Computed values

Pd8SnGe2 (palladium tin germanide) in Immm, no. 71; r²SCAN; formation energy -0.45 eV/atom
Ba3InGaP4 in P212121, no spin; r²SCAN; formation energy -1.01 eV/atom
YMoC2 (yttrium molybdenum carbide) in Pnma, no. 62; r²SCAN; formation energy -0.36 eV/atom
SbSeS in Cm; LDA (remark: doubtful: it includes the strain energy of another functional's geometry); formation energy -0.23 eV/atom